[PBEsol] ScYGa₂N₄ (space group Pm): volume of the unit cell = 107.6 Å³, number of formula units Z = 1
[rVV10] In2BiSbSe4Te2 (space group Cm): volume of the conventional unit cell = 598.4 Å³, number of atoms in the cell = 20, volume per atom = 29.92 Å³
[PBE] TiNbSi₂ (space group Immm): cell volume (Z = 2) = 122.3 Å³
[r2SCAN+U] MoOF₂ (space group Cc): unit cell volume (Z = 4) = 211.8 Å³
[PBEsol] YIn₂N₃ (space group P3̄m1): conventional cell volume = 78.75 Å³, number of formula units Z = 1, volume per atom = 13.13 Å³
[r²SCAN] LiMoN₂ (space group P6₃/mmc): cell volume V (8 atoms) = 76.00 Å³
[Stillinger-Weber (force field)] Hg₂ZnTe₃ (space group I4̄m2): unit-cell volume (Z = 2) = 381.7 Å³, volume per atom = 31.81 Å³
[rev-vdW-DF2] Sc₂Si₄O₁₁ (space group P1̄): cell volume (Z = 1) = 248.3 Å³, volume per atom = 14.61 Å³
[PBEsol] Pd₉AuSn₂ (space group P4/mmm): unit cell volume (Z = 1) = 186.1 Å³
[HSE06] K2Mn(SO4)2·2H2O (space group P-1): volume of the unit cell = 464.7 Å³, number of formula units Z = 2
[MACE-MPA-0 (machine-learned potential)] ilmenite-type ZnSnO3 (space group R-3): unit cell volume (hexagonal axes, 30 atoms) = 356.7 Å³, volume per atom = 11.89 Å³
[r²SCAN] Sc₂N₃ (space group P3̄m1): volume of the conventional unit cell = 58.31 Å³, number of atoms in the cell = 5
[RPBE] orthorhombic LaGaO3 (space group Pnma): conventional cell volume = 251.8 Å³, number of atoms in the cell = 20
[rVV10] As₂SSe₂ (space group C2/m): conventional cell volume = 231.7 Å³, number of atoms in the cell = 10
[PBE] Sc₂Fe₄Co₇ (space group R3̄m): cell volume (hexagonal axes) = 491.0 Å³, number of formula units Z = 3
[r2SCAN+rVV10] CsRbGa₂I₈ (space group R3̄): unit-cell volume (hexagonal axes) = 1628 Å³, number of formula units Z = 3